DFT results

HSE06+D3 run on Bi3SbSe2Te4 (Pm) finished: unit-cell volume = 321.1 Å³, number of formula units Z = 1, volume per atom = 32.11 Å³
HSE06 run on Au-Ga compound AuGa (Pnma, orthorhombic) (remark: doubtful: it relaxed to a cell whose proportions differ from the given one's by over 8%) finished: unit-cell volume (8 atoms) = 141.6 Å³
r2SCAN run on Ba2CaH6 (barium calcium hydride) (P-3, trigonal) finished: unit-cell volume = 150.2 Å³, number of atoms in the cell = 9, volume per atom = 16.69 Å³
r2SCAN run on Au3SnBi2 (Fmmm) finished: unit-cell volume (Z = 4) = 595.2 Å³
optB86b-vdW run on IrPtGe (iridium platinum germanide) (F-43m, cubic) finished: unit-cell volume (Z = 4) = 194.1 Å³
r2SCAN run on CuGeNO (Pmc21) finished: unit-cell volume (8 atoms) = 105.9 Å³
PET-OMat-S (machine-learned potential) run on GePt4Se5 (R-3m, rhombohedral) finished: unit-cell volume (hexagonal axes, Z = 3) = 572.0 Å³
optB86b-vdW run on cobalt triantimonide (Im-3, cubic) finished: unit-cell volume = 744.6 Å³, number of formula units Z = 8
r2SCAN run on GeO8Si2Ti (Immm, orthorhombic) finished: unit-cell volume (Z = 2) = 212.2 Å³, volume per atom = 8.842 Å³
BLYP run on Sc2In2GaN5 (scandium indium gallium nitride) (R3m, rhombohedral) finished: unit-cell volume (hexagonal axes) = 370.8 Å³, number of formula units Z = 3
r2SCAN run on RuTi2O6 (ruthenium titanium oxide) (P312, trigonal) finished: unit-cell volume (Z = 1) = 93.00 Å³
r2SCAN+rVV10 run on C24H12B2N4O4 (P-1) finished: unit-cell volume (Z = 1) = 484.8 Å³
r2SCAN run on Ta2OsB2 (tantalum osmium boride) (P4/mnc, tetragonal) finished: unit-cell volume (Z = 4) = 237.2 Å³
r2SCAN run on Th-Au-Al compound Th2AuAl3 (P6/mmm, hexagonal) finished: unit-cell volume (Z = 2) = 281.6 Å³, volume per atom = 23.47 Å³
PET-OMAD-S (machine-learned potential) run on AgLi (I41/amd) finished: unit-cell volume (8 atoms) = 124.1 Å³
LDA run on α′-Ag3In (Pm-3m, cubic) finished: unit-cell volume = 68.16 Å³, number of atoms in the cell = 4, volume per atom = 17.04 Å³
MACE-MPA-0 (machine-learned potential) run on potassium hexafluoroplatinate (P-3m1, trigonal) finished: unit-cell volume (Z = 1) = 147.4 Å³, volume per atom = 16.38 Å³
PBEsol+D3 run on Al3GaAs4 (aluminum gallium arsenide) (Cm, monoclinic) finished: unit-cell volume (16 atoms) = 366.6 Å³
PET-MAD-S 1.6 (machine-learned potential) run on In-Ag-Al-Ga compound In2Ag12AlGa (I4/mmm, tetragonal) finished: unit-cell volume (32 atoms) = 566.1 Å³
PET-OMAD-S (machine-learned potential) run on As3Ga3In2N2 (Imm2, orthorhombic) finished: unit-cell volume (20 atoms) = 388.2 Å³
r2SCAN+SOC run on Br6CaSbTl (P312, trigonal) finished: unit-cell volume = 335.0 Å³, number of atoms in the cell = 9
PBEsol run on RbInCu2O4 (rubidium indium copper oxide) (Amm2, orthorhombic) finished: unit-cell volume = 218.8 Å³, number of atoms in the cell = 16
SevenNet-l3i5 (machine-learned potential) run on Hf2MoN (Immm) finished: unit-cell volume = 127.0 Å³, number of atoms in the cell = 8, volume per atom = 15.87 Å³
r2SCAN+D4 run on C6H8O2N3Cl (P21/c) finished: unit-cell volume = 776.8 Å³, number of formula units Z = 4
PET-OMat-S (machine-learned potential) run on Sr-Pt-Cu-Sn compound Sr2Pt3CuSn4 (P-4m2, tetragonal) finished: unit-cell volume = 236.2 Å³, number of formula units Z = 1, volume per atom = 23.62 Å³
PET-OMAD-S (machine-learned potential) run on In3AuSb4 (I-42m) finished: unit-cell volume (16 atoms) = 528.8 Å³, volume per atom = 33.05 Å³
r2SCAN run on Cu3Ga3Ir7Li3Sb4Ti7 (R3, rhombohedral) finished: unit-cell volume (hexagonal axes) = 1238 Å³, number of atoms in the cell = 81, volume per atom = 15.29 Å³
PBEsol run on BaScAuTe3 (barium scandium gold telluride) (P2_1/m, monoclinic) finished: unit-cell volume = 354.7 Å³, number of formula units Z = 2
r2SCAN run on S2TeY2 (Immm, orthorhombic) finished: unit-cell volume = 302.7 Å³, number of formula units Z = 2
SevenNet-0+D3(BJ) (machine-learned potential) run on HfSn4Se10 (hafnium tin selenide) (P-3m1, trigonal) (remark: doubtful: it relaxed to a cell whose proportions differ from the given one's by over 8%) finished: unit-cell volume = 371.0 Å³, number of atoms in the cell = 15, volume per atom = 24.73 Å³
PET-OMat-S (machine-learned potential) run on AsB2N (P3m1, trigonal) finished: unit-cell volume = 39.67 Å³, number of formula units Z = 1, volume per atom = 9.916 Å³
r2SCAN run on AlGa3PSb3 (P3m1, trigonal) finished: unit-cell volume = 212.7 Å³, number of formula units Z = 1, volume per atom = 26.59 Å³